formula & space group & system & theory & result \\
\hline
Hf3Zr3CN3 & P1 & titanium on the zirconium site (next to 2 C and 4 N), 1 in 9 & PET-MAD-S 1.6 (machine-learned potential) & substitutional energy 0.48 eV \\
CrS2 & Fd-3m & - & DFT-r2SCAN & total magnetic moment per atom 0.70 μ_B/atom \\
BaHf2F11 & Ibam & - & DFT-r2SCAN & ω_p 0.42 eV; v_F,rms 0.34 ×10⁵ m/s; ρ·λ 107 ×10⁻¹⁶ Ω m²; smallest principal plasma frequency 0.24 eV; maximum plasma frequency 0.58 eV; figure of merit ρλ along the optimal transport axis 65.5 ×10⁻¹⁶ Ω m² \\
Be2Pb2PAs3 & C2 & - & DFT-HSE06 & calculated band gap 0.53 eV \\